Calculated properties

PET-OMAD-S (machine-learned potential) predicts that As$_{5}$Ga$_{4}$In$_{3}$N$_{2}$ in R3m, rhombohedral has a cell volume V (hexagonal axes) of 895.6 Å³, a number of formula units Z of 3 and a volume per atom of 21.32 Å³.

r²SCAN gives ZrSnSi2CGe3 in Cm a conventional cell volume of 323.9 Å³ and a number of atoms in the cell of 16.

r²SCAN+rVV10 predicts that LiP$_{2}$S$_{6}$Ti in C2, monoclinic has a unit-cell volume of 402.0 Å³ and a number of atoms in the cell of 20.

r²SCAN+rVV10 gives C18H14BrNO2S in P-1 a unit-cell volume (74 atoms) of 764.4 Å³.

SevenNet-l3i5 (machine-learned potential) predicts that AgHgKS$_{2}$ in C2/m, monoclinic has a cell volume of 570.8 Å³, a number of atoms in the cell of 20 and a volume per atom of 28.54 Å³.

r²SCAN predicts that CuSiZr in Pnma, orthorhombic has a unit cell volume (Z = 4) of 185.0 Å³.

PBEsol gives PtSn$_{3}$Sr in I4mm, tetragonal a unit cell volume of 257.5 Å³, a number of atoms in the cell of 10 and a volume per atom of 25.75 Å³.

r²SCAN+U+rVV10 predicts that FeZrF7 in Immm has a cell volume V (72 atoms) of 904.3 Å³ and a volume per atom of 12.56 Å³.